At the HSE06+SOC level, holes in orthorhombic Ba2ScInS5 (Cmc2_1) shows a highest power factor over relaxation time (300 K) of 6.4 ×10¹⁰ W/(m K² s), a highest power factor over relaxation time (600 K) of 16 ×10¹⁰ W/(m K² s) and a highest power factor over relaxation time (900 K) of 25 ×10¹⁰ W/(m K² s). At the r2SCAN+SOC level, CB electrons in cubic Sn6SiO8 (F-43m) shows a highest power factor over relaxation time (300 K) of 11 ×10¹⁰ W/(m K² s), a highest power factor over relaxation time (600 K) of 28 ×10¹⁰ W/(m K² s) and a highest power factor over relaxation time (900 K) of 41 ×10¹⁰ W/(m K² s). At the r2SCAN+SOC level, CB electrons in monoclinic Rb3AlO3 (C2/m) shows a highest power factor over relaxation time (300 K) of 2.6 ×10¹⁰ W/(m K² s), a highest power factor over relaxation time (600 K) of 7.3 ×10¹⁰ W/(m K² s) and a highest power factor over relaxation time (900 K) of 13 ×10¹⁰ W/(m K² s). At the HSE06+SOC level, CB electrons in LiNbO3-type LiTaO3 shows a highest power factor over relaxation time (300 K) of 31 ×10¹⁰ W/(m K² s), a highest power factor over relaxation time (600 K) of 67 ×10¹⁰ W/(m K² s) and a highest power factor over relaxation time (900 K) of 89 ×10¹⁰ W/(m K² s). According to r2SCAN+SOC, holes in orthorhombic C10H8CdCl2N2 (Pban) has a highest power factor over relaxation time (300 K) of 11 ×10¹⁰ W/(m K² s), a highest power factor over relaxation time (600 K) of 15 ×10¹⁰ W/(m K² s) and a highest power factor over relaxation time (900 K) of 18 ×10¹⁰ W/(m K² s). At the r2SCAN+SOC level, CB electrons in cubic Tl2SnCl6 (Fm-3m) shows a highest power factor over relaxation time (300 K) of 2.7 ×10¹⁰ W/(m K² s), a highest power factor over relaxation time (600 K) of 7.3 ×10¹⁰ W/(m K² s) and a highest power factor over relaxation time (900 K) of 13 ×10¹⁰ W/(m K² s). At the r2SCAN+SOC level, holes in monoclinic AuScSnTe3 (P2_1/m) (remark: The undoped crystal's own electrons and holes change the coefficient by 10 μV/K or more up to 10¹⁹ per cm³ at 600 K and up to 10²⁰ at 900 K, and the second set's often at heavier doping and lower temperature too. Those values hang on the gap, and on giving electrons and holes the same relaxation time. r2SCAN usually makes a gap too narrow. HSE06 gives these bands a gap of 0.54 eV) shows a highest power factor over relaxation time (300 K) of 13 ×10¹⁰ W/(m K² s), a highest power factor over relaxation time (600 K) of 25 ×10¹⁰ W/(m K² s) and a highest power factor over relaxation time (900 K) of 32 ×10¹⁰ W/(m K² s). At the HSE06+SOC level, holes in orthorhombic ZrCoP (Pnma) shows a highest power factor over relaxation time (300 K) of 7.6 ×10¹⁰ W/(m K² s), a highest power factor over relaxation time (600 K) of 7.9 ×10¹⁰ W/(m K² s) and a highest power factor over relaxation time (900 K) of 4.4 ×10¹⁰ W/(m K² s).